Crystal, Symmetry, Method, Result
MnP-type MoAs, -, r2SCAN, unit cell volume 130.2 Å³; number of atoms in the cell 8
LuMn26Co27, Pm-3m, r2SCAN, cell volume (Z = 1) 630.2 Å³
SnC, P6_3mc, PET-OMAD-S (machine-learned potential), unit cell volume 127.5 Å³; number of atoms in the cell 8; volume per atom 15.94 Å³
BaNiGe2, Cmcm, HSE06, cell volume 345.4 Å³; number of atoms in the cell 16